crystal & space group & method & cell volume per atom [Å³/atom] \\
\hline
GaBr & Cmcm, no. 63 & r²SCAN+rVV10 & 26.4 \\